PuScNa2O6 (R-3); r²SCAN+U; max. atomic-sphere spin moment ms 1.23 μ_B
Cs3NaOs2O8 (P-3m1); r²SCAN; net magnetization 0.0 μB per atom
Au2CuAs (P4/mmm); WC; calculated bandgap 0.0 eV
Nb3Se4 (P63/m); r²SCAN; plasma frequency ωp 1.7 eV; square root of the mean-square Fermi velocity 0.21 ×10⁶ m/s; logarithmic average phonon frequency ω_log 16 meV; λ-weighted rms phonon frequency √⟨ω²⟩ 20 meV; λ⟨(ħω)²⟩ 280 meV²; phonon energy ħω where cumulative λ(ω) reaches λ/2 16 meV
Rb2NaMgF6 (Fm-3m); HSE06; lowest zone-center optical phonon frequency (negative if imaginary) 80.02 cm-1
FeNi2SbO6 (R3); r²SCAN+U and HSE06 (remark: signs depend on the cell's orientation); e11 coefficient -0.02 C/m2; e14 coefficient 0.05 C/m2; e15 coefficient 0.52 C/m2; e22 coefficient 0.25 C/m2; e31 coefficient 0.15 C/m2; e33 coefficient 0.18 C/m2
beta-Zn2P2O7, C incorporated on the O sublattice (C(O)), multiplicity 2, Wyckoff letter c, fractional position 0, 0, 0.5; r²SCAN with HSE06 band edges; no. of unpaired e⁻ (charge +2) 0.00; no. of unpaired e⁻ (charge +1) 1; no. of unpaired e⁻ (charge 0) 0.00; no. of unpaired e⁻ (charge -1) 1; no. of unpaired e⁻ (charge -2) 0.00
diamond cubic Si (Fd-3m), Te on Si's site next to interstitial F; HSE06; pairing energy (EF at the VBM, > 0 is attractive) -0.11 eV; pairing energy (EF at midgap, > 0 is attractive) 1.04 eV; pairing energy (EF at the CBM, > 0 is attractive) 0.98 eV; pairing energy (neutral defects, > 0 is attractive) 1.66 eV